We ran r²SCAN on MgHfW3O12 in No. 198 and found that its volume of the conventional unit cell is 1308 Å³ and its number of atoms in the cell is 68.

When Pt5Cu4Ga in P4/mmm is calculated with r²SCAN, the volume of the conventional unit cell is 136.6 Å³, the number of atoms in the cell is 10 and the volume per atom is 13.66 Å³.